With r²SCAN, we obtain for YIrH6 (F-43m) a unit-cell volume of 321.0 Å³ and a number of atoms in the cell of 32.